DFT results

formula  space group  theory  remark  result
MoReTe4  P-6m2  r2SCAN meta-GGA  another spin order may be lower  net magnetic moment 0.91 μB per formula unit
LiCoCl$_3$  Cmc2$_1$, #36  HSE06+D3(BJ)  another spin order may be lower  magnetic moment 3.0 μB/formula unit
RuHfSn$_2$O$_6$  C2/m, #12  HSEsol  another spin order may be lower  magnetic moment per formula unit 2.0 μB
Ti2Ni  I4/mcm  DFT (PBE)  -  magnetic moment per formula unit 0.00 μB